First-principles data

CsKTeO3 in P-3m1 was studied in r2SCAN, where its cell volume (Z = 2) equals 271.3 Å³ and its volume per atom equals 22.61 Å³. Within r2SCAN+rVV10, CrRuO5 in P4/n is found to have a unit cell volume of 156.7 Å³ and a number of formula units Z of 2. LaIrSi3 in I4mm was studied in r2SCAN, where its unit cell volume (Z = 2) equals 181.5 Å³. FeSn2 in P4/mmm was studied in PBE, where its unit cell volume equals 62.02 Å³ and its number of atoms in the cell equals 3.